Computed values

- Be2SnPbP4 [I-4]: DFT (PBEsol) lowest zone-center optical phonon frequency (negative if imaginary) 81.54 1/cm
- SnHgSe2 [P6_3mc]: rVV10 lowest zone-center optical phonon frequency (negative if imaginary) 10.53 1/cm
- ZnCdSSe [Cm], -1% (001) biaxial strain: DFT (PBEsol) lowest zone-center optical phonon frequency (negative if imaginary) 38.86 1/cm
- CsRb3H4Se4 [P1], -2% uniaxial strain along [100]: r2SCAN meta-GGA lowest zone-center optical phonon frequency (negative if imaginary) 25.99 1/cm, average electronic part of the relative permittivity 2.878, orientationally averaged refractive index in the long-wavelength limit 1.696
- W2NiAl3 [R-3m]: rev-vdW-DF2 lowest zone-center optical phonon frequency (negative if imaginary) 115.2 1/cm
- Cd6S3Se2Te [R3m]: PET-OMat-S (machine-learned potential) lowest zone-center optical phonon frequency (negative if imaginary) 20.81 1/cm, direction-averaged lattice contribution to the thermal conductivity at 300 K 3.907 W/m·K, κL perpendicular to c at 300 K 4.111 W/m·K, κph ∥ c at 300 K 3.500 W/m·K, average κL at 300 K (isotopically pure) 3.972 W/m·K
- SrYAgSe3 [Cmcm]: SevenNet-0 (machine-learned potential) lowest zone-center optical phonon frequency (negative if imaginary) 27.83 1/cm
- Mg2Zn4TeSSe4 [C2/m]: PET-MAD-S 1.6 (machine-learned potential) lowest zone-center optical phonon frequency (negative if imaginary) -71.92 1/cm